{"formula": "amorphous Zr₀.₉La₀.₁ON₀.₆₄", "xc": "r²SCAN+rVV10", "remark": "a learned potential made the glass", "vibrational specific heat (harmonic, T = 500 K) [J g⁻¹ K⁻¹]": 0.488, "vibrational specific heat (harmonic, T = 600 K) [J g⁻¹ K⁻¹]": 0.503}